We ran harmonic phonons (r2SCAN+U, with PBEsol+U's Born charges) on titanium monoxide (TiO) (P6_3/mmc, hexagonal) and found that its harmonic heat capacity at 298 K by r2SCAN+U is 39.0 J/(mol K) and its harmonic heat capacity per volume at 298 K by r2SCAN+U is 3.25 MJ/(m³·K). As measured, TiO (α) has a heat capacity of 9.55 cal/(mol K) (298 K).
We ran r2SCAN+U, harmonic, at constant volume on VBO4 (P2/c, monoclinic) and found that its harmonic heat capacity at 298 K by r2SCAN+U is 90.6 J/(mol K).